Computed values

compound  method  remark  result
non-crystalline Al0.5Hf0.5O1.32N0.29  r2SCAN+rVV10  a learned potential made the glass  harmonic heat capacity (100 K) 0.132 J/(g K); harmonic heat capacity (150 K) 0.206 J/(g K); harmonic heat capacity (200 K) 0.269 J/(g K); harmonic heat capacity (250 K) 0.319 J/(g K); harmonic heat capacity (300 K) 0.357 J/(g K); harmonic heat capacity (400 K) 0.408 J/(g K)
non-crystalline Te60As40  r2SCAN+rVV10  a learned potential made the glass  harmonic heat capacity (500 K) 0.231 J/(g K); harmonic heat capacity (600 K) 0.232 J/(g K)
non-crystalline C91H9 (mass density 3.464 g cm⁻³)  r2SCAN+rVV10  a learned potential made the glass; the glass is under strong stress  harmonic heat capacity (500 K) 1.16 J/(g K); harmonic heat capacity (600 K) 1.37 J/(g K)
non-crystalline HfO2–Al2O3 (90.1 mol% HfO2, 9.9 mol% Al2O3)  r2SCAN+rVV10  a learned potential made the glass  harmonic heat capacity (100 K) 0.119 J/(g K); harmonic heat capacity (150 K) 0.180 J/(g K); harmonic heat capacity (200 K) 0.229 J/(g K); harmonic heat capacity (250 K) 0.267 J/(g K); harmonic heat capacity (300 K) 0.295 J/(g K); harmonic heat capacity (400 K) 0.331 J/(g K)
non-crystalline HfO2–TiO2 (62 mol% HfO2, 38 mol% TiO2)  r2SCAN+rVV10  a learned potential made the glass  harmonic heat capacity (500 K) 0.412 J/(g K); harmonic heat capacity (600 K) 0.426 J/(g K)
non-crystalline Sb5Te22S73 (at.%)  r2SCAN+rVV10  a learned potential made the glass  harmonic heat capacity (500 K) 0.418 J/(g K); harmonic heat capacity (600 K) 0.422 J/(g K)
non-crystalline La2O3–Ta2O5–TiO2–GeO2 (23.9 mol% La2O3, 21 mol% Ta2O5, 29 mol% TiO2, 26.1 mol% GeO2)  r2SCAN+rVV10  a learned potential made the glass  harmonic heat capacity (500 K) 0.433 J/(g K); harmonic heat capacity (600 K) 0.448 J/(g K)
a-Mo34W16Ti10B40 (at.%)  DFT (r2SCAN)  a learned potential made the glass  harmonic heat capacity (500 K) 0.318 J/(g K); harmonic heat capacity (600 K) 0.327 J/(g K)
amorphous Sb32Ge25Ga13S30  r2SCAN+rVV10  a learned potential made the glass  harmonic heat capacity (500 K) 0.321 J/(g K); harmonic heat capacity (600 K) 0.323 J/(g K)
non-crystalline Si0.89La0.11O0.51N0.95  r2SCAN+rVV10  a learned potential made the glass  harmonic heat capacity (500 K) 0.782 J/(g K); harmonic heat capacity (600 K) 0.835 J/(g K)
a-Fe65B16P19 (at.%)  DFT (r2SCAN)  a learned potential made the glass  harmonic heat capacity (100 K) 0.244 J/(g K); harmonic heat capacity (150 K) 0.350 J/(g K); harmonic heat capacity (200 K) 0.416 J/(g K); harmonic heat capacity (250 K) 0.458 J/(g K); harmonic heat capacity (300 K) 0.486 J/(g K); harmonic heat capacity (400 K) 0.518 J/(g K)
non-crystalline Si0.51Al0.39Zr0.1O0.92N0.59  r2SCAN+rVV10  a learned potential made the glass  harmonic heat capacity (500 K) 0.886 J/(g K); harmonic heat capacity (600 K) 0.940 J/(g K)